Simulation summary

Task: estimate the r2SCAN+U result for nickel difluoride (R-3m, No. 166).
Answer: conventional cell volume (hexagonal axes, 9 atoms) 105.2 Å³

Q: What does DFT-r2SCAN give for CaYMn2Si2 (P4mm, No. 99)?
A: The conventional cell volume is 119.5 Å³ and the number of atoms in the cell is 6.